Simulation summary

When melt-quenched amorphous aluminum calcium oxide (Al<sub>0.57</sub>Ca<sub>0.43</sub>O<sub>1.285</sub>) is calculated with r²SCAN+rVV10 (remark: a learned potential made the glass), the S<sub>vib</sub>(300 K) is 2.06 k_B per atom and the zero-point energy is 78.1 meV atom⁻¹. We ran r2SCAN on silver magnesium tin sulfide (Ag<sub>3</sub>Mg<sub>2</sub>SnS<sub>6</sub>) in C2/m, monoclinic and found that its E<sub>hull</sub> is 69 meV atom⁻¹, its cohesive energy is 3.43 eV per atom, its total DOS at the Fermi energy is 0.49 per eV per atom, its bare Sommerfeld coefficient is 13.8 mJ/(mol K²), its volumetric mass density is 4.97 g/cc and its SOC-corrected formation energy is -0.674 eV per atom. When Sr<sub>8</sub>As<sub>5</sub>Te in I-4, tetragonal is calculated with r²SCAN+rVV10, the E<sub>hull</sub> is 10 meV atom⁻¹, the cohesive energy is 3.83 eV per atom, the total DOS at the Fermi energy is 0.56 per eV per atom, the bare Sommerfeld coefficient is 18.3 mJ/(mol K²), the volumetric mass density is 4.67 g/cc and the SOC-corrected formation energy is -1.450 eV per atom. We ran PBEsol+DMFT on the Pt-Ni compound Pt<sub>7</sub>Ni in Fm-3m, cubic (-1% biaxial strain in the (001) plane) and found that its electronic heat capacity coefficient is 32.144 mJ/(mol K²). When ruthenium silicide (RuSi<sub>2</sub>) in Cmce, orthorhombic is calculated with r2SCAN, the 50 K vibrational entropy is 1.5 J/(mol K), the 100 K vibrational entropy is 9.9 J/(mol K), the 200 K vibrational entropy is 35.7 J/(mol K), the 298 K vibrational entropy is 58.5 J/(mol K), the 600 K vibrational entropy is 105.9 J/(mol K) and the 1000 K vibrational entropy is 142.8 J/(mol K). When L12 PtNi<sub>3</sub> is calculated with PBEsol+DMFT, the electronic heat capacity coefficient is 38.684 mJ/(mol K²). When cesium cobalt sulfide (CsCoS<sub>2</sub>) in Immm, orthorhombic (-1.2% uniaxial strain along [001]) is calculated with PBEsol+DMFT, the electronic heat capacity coefficient is 22.052 mJ/(mol K²). When copper chromium oxide (CuCrO<sub>3</sub>) in C2/m, monoclinic is calculated with r²SCAN+U, the E<sub>hull</sub> is 72 meV atom⁻¹, the total DOS at the Fermi energy is 0.39 per eV per atom, the bare Sommerfeld coefficient is 4.65 mJ/(mol K²) and the volumetric mass density is 5.52 g/cc. When fcc aluminium is calculated with r²SCAN with the coupling to phonons, the r2SCAN electronic specific heat coefficient γ, including any spin-orbit correction is 1.23 mJ/(mol K²). Experimentally, it has a Sommerfeld coefficient of 1.35 mJ/(mol K²) (face-centered cubic). We ran r²SCAN, harmonic on potassium aluminum telluride (KAlTe<sub>2</sub>) in I4/mcm, tetragonal and found that its upper-to-lower edge frequency ratio of the lowest phonon band gap (r2SCAN, 1 if no gap) is 1.73, its zero-point energy (r2SCAN) is 25.8 meV atom⁻¹ and its vibrational entropy S<sub>vib</sub> at 298 K (r2SCAN) is 164.8 J/(mol K). We ran r²SCAN+rVV10 on chalcopyrite MgSnSb<sub>2</sub> and found that its isochoric heat capacity C<sub>V</sub> at T = 50 K is 40.4 J/(mol K), its isochoric heat capacity C<sub>V</sub> at T = 100 K is 69.2 J/(mol K), its isochoric heat capacity C<sub>V</sub> at T = 200 K is 89.6 J/(mol K), its isochoric heat capacity C<sub>V</sub> at T = 298 K is 94.8 J/(mol K), its isochoric heat capacity C<sub>V</sub> at T = 600 K is 98.4 J/(mol K) and its isochoric heat capacity C<sub>V</sub> at T = 1000 K is 99.2 J/(mol K). We ran r2SCAN on thulium monosilicate (Tm2SiO5) in P2<sub>1</sub>/c, monoclinic and found that its isochoric heat capacity C<sub>V</sub> at T = 50 K is 24.0 J/(mol K), its isochoric heat capacity C<sub>V</sub> at T = 100 K is 60.8 J/(mol K), its isochoric heat capacity C<sub>V</sub> at T = 200 K is 113.6 J/(mol K), its isochoric heat capacity C<sub>V</sub> at T = 298 K is 143.2 J/(mol K), its isochoric heat capacity C<sub>V</sub> at T = 600 K is 180.0 J/(mol K) and its isochoric heat capacity C<sub>V</sub> at T = 1000 K is 192.0 J/(mol K). We ran PET-OMAD-S (machine-learned potential) on titanium(IV) oxide(B) (TiO2) and found that its lowest optical phonon frequency at Γ (imaginary shown as negative) is 115.2 cm⁻¹, its orientation-averaged linear thermal expansion coefficient α<sub>L</sub>(300 K) is 3.963 ppm/°C, its Grüneisen coefficient at a temperature of 300 K is 0.836, its C<sub>p</sub> at 300 K is 56.31 J/(mol K) and its S_298.15 is 52.02 J/(mol K). In the lab, TiO2 (phase not stated) shows a linear thermal expansion coefficient of 7.1 10⁻⁶/K (293 K) and a standard entropy of 50.6 J/(mol K) (298 K). In the lab, TiO2 (rutile, P42/mnm) shows a Grüneisen parameter of 1.721 (298 K, thermal, from Hill average bulk modulus, ultrasonic pulse) and a heat capacity of 55 J/(mol K) (298.15 K). We ran r2SCAN on Ba6RhPd2 in Pnnm and found that its E<sub>hull</sub> is 11 meV atom⁻¹, its cohesive energy is 3.24 eV per atom, its total DOS at the Fermi energy is 0.63 per eV per atom, its bare Sommerfeld coefficient is 13.32 mJ/(mol K²) and its volumetric mass density is 4.77 g/cc. When the Ti-Co compound Ti<sub>3</sub>Co in Immm, orthorhombic is calculated with PBEsol+DMFT, the electronic heat capacity coefficient is 14.296 mJ/(mol K²). When rubidium lanthanum cadmium telluride (RbLaCdTe<sub>3</sub>) in Cmcm, orthorhombic is calculated with r²SCAN+rVV10, harmonic, the upper-to-lower edge frequency ratio of the lowest phonon band gap (r2SCAN, 1 if no gap) is 1, the zero-point energy (r2SCAN) is 16.6 meV atom⁻¹ and the vibrational entropy S<sub>vib</sub> at 298 K (r2SCAN) is 294.0 J/(mol K). We ran r²SCAN+rVV10 on WMo<sub>3</sub>Se<sub>2</sub>S<sub>6</sub> in P-6m2, hexagonal and found that its isochoric heat capacity C<sub>V</sub> at T = 50 K is 37 J/(mol K), its isochoric heat capacity C<sub>V</sub> at T = 100 K is 114 J/(mol K), its isochoric heat capacity C<sub>V</sub> at T = 200 K is 217 J/(mol K), its isochoric heat capacity C<sub>V</sub> at T = 298 K is 257 J/(mol K), its isochoric heat capacity C<sub>V</sub> at T = 600 K is 288 J/(mol K) and its isochoric heat capacity C<sub>V</sub> at T = 1000 K is 295 J/(mol K). We ran r2SCAN on Ti5Co4Au in P4/mmm and found that its E<sub>hull</sub> is 34 meV atom⁻¹, its cohesive energy is 4.96 eV per atom, its total DOS at the Fermi energy is 0.64 per eV per atom, its bare Sommerfeld coefficient is 15.1 mJ/(mol K²), its volumetric mass density is 7.94 g/cc and its SOC-corrected formation energy is -0.395 eV per atom. When titanium nickel palladium arsenide (Ti<sub>3</sub>NiPd<sub>3</sub>As<sub>4</sub>) in Pm, monoclinic is calculated with r2SCAN, the E<sub>hull</sub> is 15 meV atom⁻¹, the cohesive energy is 4.60 eV per atom, the total DOS at the Fermi energy is 0.22 per eV per atom, the bare Sommerfeld coefficient is 5.6 mJ/(mol K²) and the volumetric mass density is 7.68 g/cc. We ran r2SCAN on the Cr-Rh-Ir compound Cr<sub>2</sub>Rh<sub>6</sub>Ir in C2/m, monoclinic and found that its E<sub>hull</sub> is 46 meV atom⁻¹, its cohesive energy is 5.30 eV per atom, its total DOS at the Fermi energy is 0.92 per eV per atom, its bare Sommerfeld coefficient is 19.53 mJ/(mol K²), its volumetric mass density is 12.31 g/cc and its SOC-corrected formation energy is -0.106 eV per atom. When nickel gold tin antimonide (Ni<sub>2</sub>AuSn<sub>2</sub>Sb<sub>2</sub>) in R-3m, rhombohedral is calculated with PBEsol+DMFT, the electronic heat capacity coefficient is 9.352 mJ/(mol K²). When titanium tin oxide (Ti<sub>5</sub>Sn<sub>3</sub>O) in P6<sub>3</sub>/mcm, hexagonal is calculated with r2SCAN, the E<sub>hull</sub> is 13 meV atom⁻¹, the cohesive energy is 4.93 eV per atom, the total DOS at the Fermi energy is 0.61 per eV per atom, the bare Sommerfeld coefficient is 12.96 mJ/(mol K²), the volumetric mass density is 6.78 g/cc and the SOC-corrected formation energy is -0.921 eV per atom. When magnesium monosulfide (MgS) in P6<sub>3</sub>mc, hexagonal (started as P63mc) is calculated with PBEsol, the lowest optical phonon frequency at Γ (imaginary shown as negative) is 43.60 cm⁻¹, the orientation-averaged linear thermal expansion coefficient α<sub>L</sub>(300 K) is 4.319 ppm/°C, the in-plane (⊥ c) coefficient of linear thermal expansion at 300 K is 4.399 ppm/°C, the linear thermal expansion coefficient parallel to the c axis at 300 K is 4.159 ppm/°C, the Grüneisen coefficient at a temperature of 300 K is 0.468 and the C<sub>p</sub> at 300 K is 43.92 J/(mol K). When MgS (Fm-3m) is measured, the heat capacity is 45.6 J/(mol K) (298 K). When MgS (cubic, Fm-3m) is measured, the linear thermal expansion coefficient is 14.6 10⁻⁶/K. When the Cr-Co-Rh compound Cr<sub>2</sub>CoRh in Pmmm, orthorhombic is calculated with r2SCAN, the E<sub>hull</sub> is 122 meV atom⁻¹, the cohesive energy is 4.24 eV per atom, the total DOS at the Fermi energy is 0.88 per eV per atom, the bare Sommerfeld coefficient is 8.28 mJ/(mol K²) and the volumetric mass density is 8.53 g/cc.